Computed values

[r2SCAN meta-GGA] CsNaPdSe₂ (space group Imm2): unit cell volume (10 atoms) = 295.5 Å³
[r²SCAN+D4] HgAlF₄ (space group P-1): volume of the unit cell (Z = 2) = 172.8 Å³, volume per atom = 14.40 Å³
[PET-OMAD-S (machine-learned potential)] HfZrNb₂W₂ (space group Pmma): volume of the unit cell = 224.6 Å³, number of atoms in the cell = 12
[MS-PBEl] cadmium tin phosphide (space group P-4m2): unit cell volume = 103.7 Å³, number of formula units Z = 1
[r²SCAN+rVV10] K2Cu3Se3 (space group P4/nmm): volume of the conventional unit cell = 343.0 Å³, number of atoms in the cell = 16
[r²SCAN+U] Magnéli phase V₅O₉: cell volume V (28 atoms) = 283.6 Å³
[DFT (PBEsol)] aluminium oxide (space group P3₁21): unit cell volume (Z = 3) = 184.0 Å³
[r²SCAN+D3(BJ)] BaScGeF (space group P4/nmm): unit cell volume (Z = 2) = 199.2 Å³, volume per atom = 24.90 Å³
[DFT (PBE)] BaNCSCl (space group P21/m): conventional cell volume (10 atoms) = 242.7 Å³, volume per atom = 24.27 Å³
[r2SCAN meta-GGA] Sr₂CuNb₅O₁₀ (space group Pma2): volume of the unit cell = 937.4 Å³, number of atoms in the cell = 72, volume per atom = 13.02 Å³
[r²SCAN+U] Ca₅V₃O₁₂ (space group Pnma): conventional cell volume (80 atoms) = 1126 Å³, volume per atom = 14.07 Å³
[vdW-DF] TaTiW₂ (space group Pmmm): cell volume V = 68.20 Å³, number of formula units Z = 1
[HSE12s] Ra₂Sr₂SiGe (space group P-4m2): unit cell volume = 255.1 Å³, number of formula units Z = 1, volume per atom = 42.52 Å³
[DFT (PBEsol)] molybdenum mononitride (space group Pnma): unit cell volume = 78.74 Å³, number of atoms in the cell = 8
[HSE06 hybrid DFT] PbGe₂Si₅ (space group Fmm2): unit cell volume (32 atoms) = 724.6 Å³, volume per atom = 22.64 Å³
[BEEF-vdW] Sc₂AgIn (space group Fm-3m): volume of the unit cell = 350.8 Å³, number of formula units Z = 4